First-principles data

With DFT-HSE06, we obtain for TaRu in Cmmm a calculated bandgap energy of 0.00 eV.
Calculations on tetradymite (Bi2Te2S) in R-3m with r2SCAN+D4 yield a BTE-calculated LTC along the a axis at 300 K using r2SCAN of 2.57 W/m-K, a component of the lattice thermal conductivity tensor along b at 300 K (DFT-r2SCAN, BTE) of 2.57 W/m-K, a lattice contribution to the c-axis thermal conductivity at 300 K from Boltzmann transport theory at the r2SCAN level of 0.70 W/m-K, a four-phonon contribution to the total scattering rate of heat-carrying phonons at 300 K (BTE, r2SCAN) of 11.0 %, a phonon mean free path at 50% cumulative lattice thermal conductivity at 300 K (BTE, r2SCAN) of 38.2 nm and a lattice contribution to the thermal conductivity at 300 K (directional average, single isotope per element, r2SCAN + BTE) of 1.95 W/m-K.
With DFT-HSE06, we obtain for tetragonal zircon BiVO4 in I41/amd (+0.75% uniaxial strain along [001]) a calculated bandgap energy of 3.84 eV.
With r2SCAN+rVV10, we obtain for C17H19N in P-1 a C 2p orbital occupancy per atom of 2.9, a normalized first moment of the occupied C 2p projected density of states about the VBM of -4.65 eV, a H 1s orbital occupancy per atom of 0.7, a normalized first moment of the occupied H 1s projected density of states about the VBM of -5.44 eV, a N 2p orbital occupancy per atom of 3.9 and a normalized first moment of the occupied N 2p projected density of states about the VBM of -3.86 eV.